Computed values

With r2SCAN+rVV10 with HSE06 band edges, we obtain for the Au(111)/spinel-type MgGa₂O₄(001) interface a barrier height ΦBn of 2.29 eV. Calculations on RbNaTl2BrCl3 (Pm) with LAK (remark: doubtful) yield a harmonic mean of the directional hole effective masses of 1.323 m_e. Calculations on Pd₄Pt₂La₂B (#139) with AM05 yield a density of states N(E) averaged over approximately EF ± 0.4 eV of 0.351 states/eV per atom. With r2SCAN meta-GGA, we obtain for Pt₃Zr₇ (#186) an unscreened Drude plasma energy of 1.43 eV, a minimum unscreened plasma energy over polarizations of 1.35 eV, an energy of the lowest-lying plasmon of 14.86 eV, a −ε1/ε2 at 633 nm of 0.17, a solar absorptance αs (opaque) of 40 % and a light transmittance τv of a 10 nm layer of 24 %. Calculations on YCaNaH₆ (#174) with r2SCAN meta-GGA yield a Bader partial charge averaged over Na sites of 0.85 e, a Bader partial charge averaged over Ca sites of 1.48 e, a Bader partial charge averaged over Y sites of 1.94 e and a Bader partial charge averaged over H sites of -0.71 e. Calculations on the VO₂ (1 1 0) surface (#29) (terminated by O over V) with r2SCAN+U yield a half the trace of the surface stress tensor (tensile positive) of 1.9 N/m. With r2SCAN+U+rVV10, we obtain for Tl3CoBr6 (Cmc21) a Vzz(Co) of 1.33 ×10²¹ V/m², an electric field gradient asymmetry η at the cobalt nucleus of 0.16, a magnitude of the Co quadrupole coupling constant of 13.5 MHz and a highest NQR transition frequency for Co of 2.89 MHz. Calculations on AuPtPdHf (#119) with PBEsol+SOC yield a phonon energy at 50% accumulation of the 77 K electrical resistivity of 13 meV.